DFT results

trigonal Mg2CdO3 [P-3m1]
functional: DFT (r2SCAN)
volume of the unit cell: 63.27 Å³
number of formula units Z: 1

hexagonal HfAg5 [P-62m]
functional: SOGGA11
volume of the unit cell: 112.6 Å³
number of formula units Z: 1

Pb2Cd2S3Se [Pmm2]
functional: hybrid DFT (HSE06)
volume of the unit cell (8 atoms): 250.4 Å³
volume per atom: 31.30 Å³

MgZn2SSe2 [Cmc21]
functional: HISS
volume of the unit cell (Z = 4): 545.0 Å³

TiSi [P21/m]
functional: DFT (PBEsol)
volume of the unit cell (Z = 2): 58.04 Å³

perovskite terbium scandate
functional: vdW-DF3-opt2
volume of the unit cell (Z = 4): 245.4 Å³
volume per atom: 12.27 Å³

orthorhombic NbPtGe [Pnma]
functional: DFT (r2SCAN)
volume of the unit cell (Z = 4): 192.4 Å³
volume per atom: 16.03 Å³

hexagonal zinc selenide (ZnSe) [P6_422]
functional: DFT (r2SCAN)
volume of the unit cell: 123.7 Å³
number of atoms in the cell: 6

monoclinic LiCd2FeTe4 [Pm]
functional: r²SCAN+rVV10
volume of the unit cell (Z = 1): 251.7 Å³

cubic MnCo3 [Pm-3m]
functional: vdW-DF-C09
remark: doubtful
volume of the unit cell: 40.07 Å³
number of atoms in the cell: 4

Mg3SbN [Pm-3m]
functional: r²SCAN+rVV10
volume of the unit cell: 81.40 Å³
number of atoms in the cell: 5

Ca2SbI [P3m1]
functional: PET-OMat-S+D3(BJ) (machine-learned potential)
volume of the unit cell (Z = 1): 150.6 Å³

orthorhombic ScAlAs2 [Pnma]
functional: DFT (PBEsol)
volume of the unit cell (Z = 4): 306.3 Å³

monoclinic Mn2Pd3Sn [C2/m]
functional: DFT (r2SCAN)
volume of the unit cell (Z = 4): 380.6 Å³

orthorhombic MgPb2SeTe2 [Immm]
functional: DFT (PBEsol)
volume of the unit cell (12 atoms): 354.3 Å³

tetragonal ZnNi4AlP [P4/mmm]
functional: r²SCAN+rVV10
volume of the unit cell (Z = 1): 81.29 Å³

monoclinic Pd3AlGa2O6 [C2/m]
functional: hybrid DFT (HSE06)
volume of the unit cell: 262.4 Å³
number of formula units Z: 2

cubic CsRbZrCl6 [F-43m]
functional: DFT (PBEsol)
volume of the unit cell: 1076 Å³
number of formula units Z: 4

MoFeP [P-62m]
functional: DFT (PBE)
volume of the unit cell (Z = 3): 109.8 Å³
volume per atom: 12.20 Å³

tetragonal Cd2ZnS3 [I4/mmm]
functional: SevenNet-l3i5 (machine-learned potential)
volume of the unit cell (Z = 2): 235.1 Å³
volume per atom: 19.59 Å³

monoclinic RbV3O6 [C2/m]
functional: r²SCAN+U
volume of the unit cell (20 atoms): 302.8 Å³

rhombohedral Hg2Zn3S4Se [R3m]
functional: PET-OMat-S (machine-learned potential)
volume of the unit cell (hexagonal axes): 702.4 Å³
number of formula units Z: 3

hexagonal Na2Ba [P6/mmm]
functional: DFT (r2SCAN)
volume of the unit cell: 146.8 Å³
number of formula units Z: 1
volume per atom: 48.92 Å³

cubic Ba4CuSb3O12 [Im-3m]
functional: DFT (r2SCAN)
volume of the unit cell: 563.2 Å³
number of atoms in the cell: 40

monoclinic HfWMo2Te8 [C2]
functional: r²SCAN+rVV10
volume of the unit cell (24 atoms): 642.0 Å³

tetragonal Ba2BeN2 [I4/mmm]
functional: DFT (PBEsol)
volume of the unit cell (10 atoms): 197.8 Å³

monoclinic WNb5 [C2/m]
functional: DFT (r2SCAN)
volume of the unit cell (12 atoms): 211.0 Å³

NaInTe2 [I4/mcm]
functional: PET-MAD-S 1.6 (machine-learned potential)
volume of the unit cell (16 atoms): 501.9 Å³
volume per atom: 31.37 Å³

rhombohedral Au2In3Sn [R3m]
functional: PET-OMAD-S (machine-learned potential)
volume of the unit cell (hexagonal axes, 18 atoms): 425.4 Å³

tetragonal Ta5GeB2 [I4/mcm]
functional: DFT (PBE)
volume of the unit cell: 459.5 Å³
number of formula units Z: 4
volume per atom: 14.36 Å³

Li4TlI5 [I4/m]
functional: r²SCAN+rVV10
volume of the unit cell (20 atoms): 609.8 Å³

rhombohedral Pb2Mn3Ge2O12 [R-3]
functional: r²SCAN+rVV10
volume of the unit cell (hexagonal axes): 780.3 Å³
number of atoms in the cell: 57